| formula | space group | method | energy given off on taking up solid Mg [eV per Mg atom] | mass that the first step takes up as Mg [%] |
|---|---|---|---|---|
| Hf$_{6}$N | P$\bar{3}$1m, trigonal | r2SCAN | 0.02 | 6.7 |